Calculated properties

- Zr4NiGe (space group I422): PET-OMat-S (machine-learned potential) cell volume (Z = 2) 231.9 Å³
- In3Al2N3As2 (space group #160): hybrid DFT (HSE06) conventional cell volume (hexagonal axes, 30 atoms) 536.5 Å³